r2SCAN predicts that the tin lead sulfide SnPb₃S₈ (R3̄) has a conventional cell volume (hexagonal axes) of 982.1 Å³ and a number of formula units Z of 3.

PET-OMat-S (machine-learned potential) predicts that Sr₂CoO₂ClI (I4mm) has a conventional cell volume of 302.9 Å³ and a number of formula units Z of 2.